According to r²SCAN, B24 Ca3 Y1 (Cmmm) has an intensity reflection coefficient at 450 nm of 31 %, an intensity reflection coefficient at 550 nm of 25 %, an intensity reflection coefficient at 633 nm of 21 % and an intensity reflection coefficient at 650 nm of 20 %. According to r²SCAN, Cu9SbAs2S12 (I-42m) has a single-crystal elastic constant C11 of 108 GPa, a single-crystal elastic constant C12 of 65.6 GPa, a single-crystal elastic constant C13 of 66.6 GPa, a single-crystal elastic constant C33 of 107 GPa, a single-crystal elastic constant C44 of 46.5 GPa and a single-crystal elastic constant C66 of 46.6 GPa. According to HSE06 + spin-orbit coupling, electron transport in Se2 Te1 (R-3m) has a peak thermoelectric power factor per relaxation time at 300 K for a thermopower magnitude of 100 μV/K or more of 1.2 ×10¹⁰ W/(m K² s) and a peak thermoelectric power factor per relaxation time at 600 K for a thermopower magnitude of 100 μV/K or more of 3.6 ×10¹⁰ W/(m K² s). At the r²SCAN level, amorphous Zr34Al25Cu22Hf19 (remark: a learned potential made the glass) shows a mass density of 7.614 g/cm^3, a CN_avg of 12.2, a bond length (mean) of 2.970 Å and a ΔE_form of -0.180 eV atom⁻¹. At the r²SCAN level, Fe6 Ni1 Pt12 (R-3) shows a PDOS(EF) of iron 3d orbitals per eV per atom of Fe of 0.99, a PDOS(EF) of nickel 3d orbitals per eV per atom of Ni of 1.62 and a PDOS(EF) of platinum 5d orbitals per eV per atom of Pt of 0.43. According to r²SCAN+rVV10 with HSE06 band edges, a Mo vacancy in Mo1 S4 W1 (Cmm2) (defect formation energy minimized over growth conditions) (remark: further charges may be stable) has a formation energy with the Fermi level at midgap of 3.51 eV. At the r²SCAN + spin-orbit coupling level, electron transport in Be2 Ge1 P4 Si1 (I-4) (remark: The undoped crystal's own electrons and holes change the coefficient by 10 μV/K or more up to 10¹⁸ per cm³ at 900 K, and the second set's often at heavier doping and lower temperature too. Those values hang on the gap, and on giving electrons and holes the same relaxation time. r2SCAN usually makes a gap too narrow. HSE06 gives these bands a gap of 1.55 eV) shows a thermopower S with 1e+18 carriers/cm³ at 300 K of -357 μV K⁻¹, a thermopower S with 1e+19 carriers/cm³ at 300 K of -173 μV K⁻¹ and a thermopower S with 1e+20 carriers/cm³ at 300 K of -55 μV K⁻¹. According to r²SCAN, Ir1 N2 Pt1 Sr2 (Pmmm) has an imaginary part of the dielectric constant due to interband transitions at 3 eV of 6.1 and an imaginary part of the dielectric constant due to interband transitions at 5 eV of 3.1.